Calculated properties

Q: What does r²SCAN give for Ti4CP2N in P-3m1?
A: The unit cell volume (8 atoms) is 98.96 Å³.

Q: What does SG4 give for V4TiC4 in I4/m?
A: The unit cell volume is 178.0 Å³ and the number of formula units Z is 2.

Task: estimate the SevenNet-l3i5 (machine-learned potential) result for TiSiN2O in Cc.
Answer: unit cell volume (20 atoms) 288.4 Å³

Task: estimate the SCAN result for magnesium silicon nitride (MgSiN2) in R3m.
Answer: unit cell volume (hexagonal axes, Z = 3) 129.0 Å³ and volume per atom 10.75 Å³